Simulation summary

Sr5Ga2N4 (Cmce)
functional: r²SCAN
electrons per atom (filled shells, Ga 4s): 1.1
band centre from the Fermi level (filled shells, Ga 4s): -6.22 eV
electrons per atom (filled shells, Ga 4p): 1.6
band centre from the Fermi level (filled shells, Ga 4p): -2.48 eV
electrons per atom (filled shells, N 2p): 4.6
band centre from the Fermi level (filled shells, N 2p): -2.21 eV

Ba4PtAu (C2/c)
functional: r²SCAN+rVV10
electrons per atom (filled shells, Ba 5p): 6.0
band centre from the Fermi level (filled shells, Ba 5p): -14.32 eV
electrons per atom (filled shells, Pt 5d): 9.5
band centre from the Fermi level (filled shells, Pt 5d): -3.03 eV
electrons per atom (filled shells, Au 5d): 9.8
band centre from the Fermi level (filled shells, Au 5d): -4.87 eV

CaAlSiN3 (P21)
functional: r²SCAN
electrons per atom (filled shells, Al 3p): 0.9
band centre from the valence band top (filled shells, Al 3p): -3.47 eV
electrons per atom (filled shells, Si 3p): 1.1
band centre from the valence band top (filled shells, Si 3p): -4.32 eV
electrons per atom (filled shells, N 2p): 4.7
band centre from the valence band top (filled shells, N 2p): -2.60 eV

Co3Zn2Ga2 (R-3m)
functional: r²SCAN
electrons per atom (filled shells, Ga 4p): 2.6
band centre from the Fermi level (filled shells, Ga 4p): -3.89 eV